Computed values

## AlCoFe (P6₃/mmc, no. 194)
r²SCAN results
remark: doubtful
cell volume V (Z = 2): 72.37 Å³
volume per atom: 12.06 Å³

## PtNiSi3 (P3m1)
GGA-PBEsol results
cell volume V: 71.18 Å³
number of atoms in the cell: 5